DFT results

With OFR2, we obtain for Mg3Au2In in #123 a volume of the conventional unit cell (6 atoms) of 112.9 Å³ and a volume per atom of 18.81 Å³. Calculations on Bi6Cu3S10I in #62 with PBE+D3 yield a volume of the conventional unit cell of 1858 Å³ and a number of formula units Z of 4.